Calculations on C6H4N2O5 (P212121) with r²SCAN+rVV10 yield an avg. Bader charge (C) of 0.24 e, an avg. Bader charge (H) of 0.27 e, an avg. Bader charge (O) of -0.64 e and an avg. Bader charge (N) of 0.34 e.

Calculations on orthorhombic Ag1 F4 Fr1 (Immm) with r2SCAN yield a V/N of 19.0 Å^3/atom.

With r²SCAN+rVV10 and r²SCAN, we obtain for rhombohedral O6 S2 Sr1 (R3) a frequency of the strongest IR mode of 1229 cm^-1, an integrated intensity of the strongest infrared absorption band of 2439 km/mol, a total integrated IR intensity of 3780 km/mol and a largest ωLO among the polar modes of 1300 cm^-1.

Calculations on cubic Al1 Co1 Ir1 Sc1 (F-43m) with r2SCAN yield an avg. Bader charge (Sc) of 1.54 e, an avg. Bader charge (Co) of -0.67 e, an avg. Bader charge (Ir) of -2.69 e and an avg. Bader charge (Al) of 1.82 e.

With r²SCAN+rVV10, we obtain for monoclinic Hg1 Pd1 S2 (C2/c) a m*h,b of 1.3 mₑ, a hole mass along an axis tilted 6° from [101] of 1.5 mₑ and a hole mass along an axis tilted 10° from [10−1] of 2.3 mₑ.

Calculations on rhombohedral Cl1 Sc1 (R-3m) with r²SCAN+rVV10 yield a plasma frequency of 1.30 eV, a r.m.s. Fermi speed of 1.51 ×10⁵ m/s, an electrical resistivity times electron MFP of 56.2 ×10⁻¹⁶ Ω m², a minimum plasma frequency of 0.62 eV, a maximum Drude plasma frequency of 1.53 eV and a ρ × λ (best axis) of 44.7 ×10⁻¹⁶ Ω m².

Calculations on triclinic Cs1 O8 Pd1 S2 (P-1) with r2SCAN yield an absolute value of eQV_zz/h at the sulfur nucleus of 7.32 MHz and a highest S NQR frequency of 4.14 MHz.

With r²SCAN shifted to the HSE06 gap, we obtain for monoclinic B18 C1 Sc1 Si4 (C2/m) a calculated absorption threshold measured from the band-gap energy of 0.28 eV, a photon energy at which the direct absorption coefficient reaches 10 μm⁻¹ of 2.42 eV, a direct optical absorption coefficient α at λ = 589 nm of 6.5 per μm and a η_max of an ideal 0.5 μm thick solar cell (direct transitions only) of 20.6 %.

Calculations on a Te vacancy (V_Te) in monoclinic Ca5 Mg1 Te6 (C2/m) (4i site at (0.26, 0, 0.74), under the growth conditions most favorable for the defect) with r²SCAN+rVV10 with HSE06 band edges (remark: further charges may be stable) yield a formation energy (charge +2, Fermi level at VBM) of -0.69 eV, a formation energy (charge +1, Fermi level at VBM) of 0.57 eV and a formation energy (charge 0, Fermi level at VBM) of 2.29 eV.

With r2SCAN, we obtain for Pr4MgCo (F-43m) an electric field gradient Vzz at Mg of -0.10 ×10²¹ V/m², a (Vxx − Vyy)/Vzz at the Mg site of 0.16, an absolute value of eQV_zz/h at the magnesium nucleus of 0.480 MHz, a highest Mg NQR frequency of 0.143 MHz, an electric field gradient Vzz at Co of 3.93 ×10²¹ V/m² and a (Vxx − Vyy)/Vzz at the Co site of 0.05.

Calculations on tetragonal Cu1 Rh3 Y4 (P4/mmm) with r2SCAN yield a mean interband ε″ (800–2500 nm) of 31.

Calculations on orthorhombic Br2 Cl2 Pa1 (Cmmm) with r²SCAN+rVV10 yield a size of the spin moment per protactinium atom with spin-orbit interaction included of 0.84 μ_B.

With r2SCAN, we obtain for trigonal C1 Ca2 F2 N2 (P-3m1) an average on-site force constant of Ca of 134 N/m, an average on-site force constant of C of 872 N/m, an average on-site force constant of N of 493 N/m and an average on-site force constant of F of 93 N/m.

Calculations on orthorhombic Ba1 Cl4 Zn1 (Pnna) with r²SCAN+rVV10 yield an energy above the ground-state hull of 0.0 meV atom⁻¹, an energy of cohesion of 3.76 eV/atom and a mass density of 3.41 g/cc.

With mBEEF, we obtain for tetragonal Ga6 Sc1 Y1 (P4/mmm) a calculated band gap Eg of 0.00 eV.

With PBEsol, we obtain for hexagonal Ag1 La2 Si3 (P-6m2) an Allen–Dynes logarithmic average frequency of 19.2 meV, a clean-limit London penetration depth of 71 nm, a coherence length ξ of the defect-free superconductor of 46 nm, a superconducting gap variation over the Fermi surface of 77 % and an electron–phonon coupling constant times mean square phonon energy of 524 meV².

Calculations on HfTi3Mn2 (P4/mmm) with r2SCAN yield a DOS(EF) of 1.25 per eV per atom.

Calculations on a neutral Ca-on-Au antisite defect (Ca_Au) in rhombohedral Au1 Bi1 Ca1 (R-3m) (pure-element reservoirs, 24-atom supercell) with r2SCAN yield an energy of formation of 0.26 eV.

Calculations on CaNi2B (P6222) with r2SCAN yield a L* (CIELAB colour) of 80, an a* of 1, a yellowness (b*) of 4 and a C* (CIELAB color) of 4.

With HSE06, we obtain for MnCrTe4 (P2/m) a calculated band gap Eg of 0.00 eV.

With r²SCAN+rVV10, we obtain for KOsONBr5 (P-1) an energy above the ground-state hull of 34 meV atom⁻¹, an energy of cohesion of 3.43 eV/atom, a mass density of 4.22 g/cc and a formation enthalpy with spin-orbit coupling of -0.693 eV/atom.

With r2SCAN, we obtain for YTiP (P4/nmm) a Bader volume averaged over Y sites of 17.3 Å³, a Bader volume averaged over Ti sites of 13.0 Å³ and a Bader volume averaged over P sites of 26.3 Å³.

With r²SCAN+rVV10, we obtain for a film of BaNbO3(100) on Mg3NF3(100) (remark: this method failed a lab check: work of separation) a work of separation of 3.02 J/m².

Calculations on orthorhombic Ga2 Ni1 Y1 (Cmcm) with r2SCAN yield a Bader volume averaged over Y sites of 15.5 Å³, a Bader volume averaged over Ni sites of 16.1 Å³ and a Bader volume averaged over Ga sites of 18.5 Å³.

Calculations on rhombohedral F2 Np1 O2 (R-3m) with r²SCAN+rVV10 shifted to the HSE06 gap yield a refractive index in the long-wavelength limit of 1.69, an electronic contribution to the dielectric constant of 2.87, a n at 589 nm of 1.71, a Δn(λ → ∞) of 0.331, a Δn at 589 nm of 0.338 and an Abbe value of 57.

With r²SCAN+rVV10, we obtain for cubic Cl6 K2 Tc1 (Fm-3m) a Bader volume averaged over K sites of 21.4 Å³, a Bader volume averaged over Tc sites of 12.2 Å³ and a Bader volume averaged over Cl sites of 29.0 Å³.

Calculations on Sm3CuSnS7 (P63) with r2SCAN (remark: 4f levels left out) yield an energy above the ground-state hull of 0.0 meV atom⁻¹, a mass density of 5.34 g/cc and a formation enthalpy with spin-orbit coupling of -1.685 eV/atom. Experimentally, it has a density of 5.49 g/cm³ (hexagonal, calculated from X-ray cell).

With r²SCAN shifted to the HSE06 gap, we obtain for Na4Pm3ErS8 (R-3m) a refractive index in the long-wavelength limit of 2.23, an electronic contribution to the dielectric constant of 4.99, a n at 589 nm of 2.35, a Δn(λ → ∞) of 0.123, a Δn at 589 nm of 0.153 and an Abbe value of 14.

Calculations on tetragonal Ge2 Ni2 Pd1 Rh1 (P4mm) with BEEF-vdW yield a density of states N(E) averaged over approximately EF ± 0.2 eV of 0.419 states/eV per atom.

With r²SCAN+rVV10 with HSE06 band edges, we obtain for Pm-3n W(100) on Pm-3m Ca3SnO(100), fit 2 (remark: this method failed a lab check: a barrier's change between two metals on one substrate) a ΦBn of 0.937 eV and a ΦBp of -0.696 eV.

Calculations on Li at the Zn position (Li_Zn) in wurtzite ZnSe (P6_3mc) with r²SCAN with HSE06 band edges yield a (0/-1) level relative to the valence band maximum of 0.11 eV and a (0/-1) level's depth below the conduction band minimum of 2.35 eV. In experiments on ZnSe (F-43m), the defect level above the valence band is 114 meV (for Li, acceptor).

With r²SCAN+rVV10, we obtain for a film of PdCu3(110) on GeS(001) a closest atomic contact across the interface of 2.21 angstrom and an interfacial dipole of 0.04 eV.